Calculated properties

PdAlGe₂Ir₂Te₃ [P2₁/c, #14] was studied in r2SCAN+rVV10, where its magnetic moment equals 0.00 μB per atom.
Sc2Ni2Ge [Immm] was studied in DFT-r2SCAN, where its absorption of a small sphere in water (400 to 700 nm) equals 16 μm²/μm³ and its absorption of a small sphere in water (700 to 1350 nm) equals 6.2 μm²/μm³.